| Compound | Space group | Theory | Result | experimental value |
|---|---|---|---|---|
| Rh2Ru2Te3I2 | R3m | r²SCAN+rVV10 | volumetric mass density 8.46 g/cm³; cohesive energy 4.11 eV/atom; N(EF) 0.53 per eV per atom | - |
| RbSr2ReO6 | P-1 | r2SCAN meta-GGA | volumetric mass density 5.90 g/cm³; cohesive energy 5.34 eV/atom | - |
| TaOCl2 | C2/m | r²SCAN+rVV10 | volumetric mass density 5.59 g/cm³; signed distance to the hull of all other phases (positive above) -4 meV/atom; cohesive energy 5.61 eV/atom | - |
| KRu(CO3)2 | R-3 | r2SCAN meta-GGA | volumetric mass density 3.50 g/cm³; cohesive energy 5.39 eV/atom | - |
| LuRh2Sn | I4/mmm | r2SCAN meta-GGA | volumetric mass density 11.95 g/cm³; cohesive energy 5.50 eV/atom; N(EF) 0.309 per eV per atom | - |
| KSbF4 | P4/nmm | r²SCAN+rVV10 | volumetric mass density 3.72 g/cm³; signed distance to the hull of all other phases (positive above) 304 meV/atom; cohesive energy 3.68 eV/atom | - |
| BaF2 | P21/m | DFT (PBE) | volumetric mass density 5.12 g/cm³; cohesive energy 5.21 eV/atom | BaF2 (Fm-3m): cohesive energy 5.297 eV per atom; BaF2 (fluorite, Fm-3m): density 4.83 g/cm³ |
| Rb2HfF6 | Fm-3m | r²SCAN+rVV10 | volumetric mass density 4.75 g/cm³; signed distance to the hull of all other phases (positive above) 66 meV/atom; cohesive energy 5.20 eV/atom | - |
| CuTa3Se6 | Cmc2_1 | r2SCAN meta-GGA | volumetric mass density 8.36 g/cm³; signed distance to the hull of all other phases (positive above) 5 meV/atom; cohesive energy 5.13 eV/atom; N(EF) 0.51 per eV per atom | - |
| Rh2SnTe2 | P63/mmc | r²SCAN+rVV10 | volumetric mass density 8.75 g/cm³; cohesive energy 4.44 eV/atom; N(EF) 0.46 per eV per atom | - |
| TaVGeC | P-6m2 | r2SCAN meta-GGA | volumetric mass density 10.11 g/cm³; signed distance to the hull of all other phases (positive above) 30 meV/atom; cohesive energy 6.54 eV/atom; N(EF) 0.39 per eV per atom | - |
| LuAgSn2 | P4/mmm | r2SCAN meta-GGA | volumetric mass density 9.54 g/cm³; signed distance to the hull of all other phases (positive above) 73 meV/atom; cohesive energy 3.77 eV/atom; N(EF) 0.40 per eV per atom | - |
| ZnSnSb2 | I-42d | r²SCAN+rVV10 | volumetric mass density 5.71 g/cm³; signed distance to the hull of all other phases (positive above) -47 meV/atom; cohesive energy 2.74 eV/atom | density 5.752 g/cm³ (chalcopyrite, X-ray) |
| V4S3Cl2 | R3m | r2SCAN meta-GGA | volumetric mass density 3.81 g/cm³; signed distance to the hull of all other phases (positive above) 5 meV/atom; cohesive energy 4.80 eV/atom | - |
| RbYI3 | P6_3/m | r²SCAN+rVV10 | volumetric mass density 4.48 g/cm³; signed distance to the hull of all other phases (positive above) 50 meV/atom; cohesive energy 3.44 eV/atom; N(EF) 0.44 per eV per atom | - |
| LiAgO2 | Pnma | r²SCAN+rVV10 | volumetric mass density 4.88 g/cm³; cohesive energy 3.44 eV/atom | - |